First-principles data

Bi4 C3 Sc10 (I4/mmm, #139) by DFT-r2SCAN => volume per atom 20.2 A^3/atom
Ruddlesden-Popper barium orthostannate (I4/mmm, #139), Al_Sn, under the most favorable growth conditions for the defect by r2SCAN with HSE06 band edges (remark: further charges may be stable) => defect formation energy E^f for a mid-gap Fermi level 0.40 eV